Calculated properties

1. Mg$_{3}$BiN (space group Pm$\bar{3}$m): r²SCAN, harmonic, at constant volume isochoric heat capacity at 298 K from r2SCAN harmonic lattice dynamics 109.5 J/(mol K)